Simulation summary

| crystal | space group | method | result |
|---|---|---|---|
| FeCo5 | P4/mmm | r²SCAN | EFG tensor eigenvalue V_zz for Fe 2.07 ×10²¹ V/m²; EFG asymmetry parameter η at the Fe site 0.00 |
| Rb3SnCl6 | P21/c | r2SCAN+rVV10 | EFG tensor eigenvalue V_zz for Sn 1.36 ×10²¹ V/m²; EFG asymmetry parameter η at the Sn site 0.66 |
| MoO(PO4) | Pnma | r2SCAN+U | EFG tensor eigenvalue V_zz for Mo 15.8 ×10²¹ V/m²; EFG asymmetry parameter η at the Mo site 0.21; unsigned quadrupole coupling constant (QCC) of Mo 8.43 MHz; highest Mo NQR frequency 2.51 MHz; EFG tensor eigenvalue V_zz for P 1.39 ×10²¹ V/m²; EFG asymmetry parameter η at the P site 0.92 |
| La2CuAg3 | Fmmm | r²SCAN | EFG tensor eigenvalue V_zz for Cu 5.51 ×10²¹ V/m²; EFG asymmetry parameter η at the Cu site 0.01; unsigned quadrupole coupling constant (QCC) of Cu 29.3 MHz; highest Cu NQR frequency 14.6 MHz |
| FeIr6Ga | P4/mmm | r²SCAN | EFG tensor eigenvalue V_zz for Fe 0.40 ×10²¹ V/m²; EFG asymmetry parameter η at the Fe site 0.00; EFG tensor eigenvalue V_zz for Ga 0.29 ×10²¹ V/m²; EFG asymmetry parameter η at the Ga site 0.00; unsigned quadrupole coupling constant (QCC) of Ga 1.19 MHz; highest Ga NQR frequency 0.594 MHz |
| YAuSi2 | P21/m | r²SCAN | EFG tensor eigenvalue V_zz for Y 1.14 ×10²¹ V/m²; EFG asymmetry parameter η at the Y site 0.63 |
| Nb2WMn | P4/mmm | r²SCAN | EFG tensor eigenvalue V_zz for Nb -0.13 ×10²¹ V/m²; EFG asymmetry parameter η at the Nb site 0.00; unsigned quadrupole coupling constant (QCC) of Nb 1.04 MHz; highest Nb NQR frequency 0.174 MHz; EFG tensor eigenvalue V_zz for W 9.58 ×10²¹ V/m²; EFG asymmetry parameter η at the W site 0.00 |
| C8H10N4O4S | P-1 | r2SCAN+rVV10 | EFG tensor eigenvalue V_zz for S 22.4 ×10²¹ V/m²; EFG asymmetry parameter η at the S site 0.41; unsigned quadrupole coupling constant (QCC) of S 37.6 MHz; highest S NQR frequency 19.3 MHz |
| HgZn(AsO4)(OH) | Pnma | r²SCAN | EFG tensor eigenvalue V_zz for Zn 3.45 ×10²¹ V/m²; EFG asymmetry parameter η at the Zn site 0.91; unsigned quadrupole coupling constant (QCC) of Zn 10.2 MHz; highest Zn NQR frequency 2.73 MHz; EFG tensor eigenvalue V_zz for H 3.74 ×10²¹ V/m²; EFG asymmetry parameter η at the H site 0.03 |
| C17H14N4OS | P-1 | r2SCAN+rVV10 | EFG tensor eigenvalue V_zz for O -14.8 ×10²¹ V/m²; EFG asymmetry parameter η at the O site 0.09; unsigned quadrupole coupling constant (QCC) of O 9.18 MHz; highest O NQR frequency 2.75 MHz; EFG tensor eigenvalue V_zz for S -22.3 ×10²¹ V/m²; EFG asymmetry parameter η at the S site 0.77 |
| YNi4Zn8 | I4/mmm | r²SCAN | EFG tensor eigenvalue V_zz for Y 6.51 ×10²¹ V/m²; EFG asymmetry parameter η at the Y site 0.00; EFG tensor eigenvalue V_zz for Ni -2.79 ×10²¹ V/m²; EFG asymmetry parameter η at the Ni site 0.23; unsigned quadrupole coupling constant (QCC) of Ni 10.9 MHz; highest Ni NQR frequency 5.51 MHz |
| Sc2WRu5B2 | P4/mbm | r²SCAN | EFG tensor eigenvalue V_zz for B 0.06 ×10²¹ V/m²; EFG asymmetry parameter η at the B site 0.13; unsigned quadrupole coupling constant (QCC) of B 0.061 MHz; highest B NQR frequency 0.030 MHz |
| SrEu2Al2Ge4 | C2/m | r²SCAN | EFG tensor eigenvalue V_zz for Sr -1.17 ×10²¹ V/m²; EFG asymmetry parameter η at the Sr site 0.88; unsigned quadrupole coupling constant (QCC) of Sr 8.60 MHz; highest Sr NQR frequency 1.34 MHz; EFG tensor eigenvalue V_zz for Eu -5.59 ×10²¹ V/m²; EFG asymmetry parameter η at the Eu site 0.58 |
| La2Au2Sn | P4/mbm | r²SCAN | EFG tensor eigenvalue V_zz for La 3.13 ×10²¹ V/m²; EFG asymmetry parameter η at the La site 0.71; unsigned quadrupole coupling constant (QCC) of La 15.6 MHz; highest La NQR frequency 3.16 MHz; EFG tensor eigenvalue V_zz for Sn 0.25 ×10²¹ V/m²; EFG asymmetry parameter η at the Sn site 0.00 |
| BaSr2CaRh | P4/mmm | r²SCAN | EFG tensor eigenvalue V_zz for Ba 0.69 ×10²¹ V/m²; EFG asymmetry parameter η at the Ba site 0.00; unsigned quadrupole coupling constant (QCC) of Ba 3.95 MHz; highest Ba NQR frequency 1.97 MHz; EFG tensor eigenvalue V_zz for Sr -8.03 ×10²¹ V/m² |
| BaAu4Bi2 | I4/mmm | r2SCAN+rVV10 | EFG tensor eigenvalue V_zz for Bi 9.97 ×10²¹ V/m²; EFG asymmetry parameter η at the Bi site 0.00; unsigned quadrupole coupling constant (QCC) of Bi 102 MHz; highest Bi NQR frequency 17.0 MHz |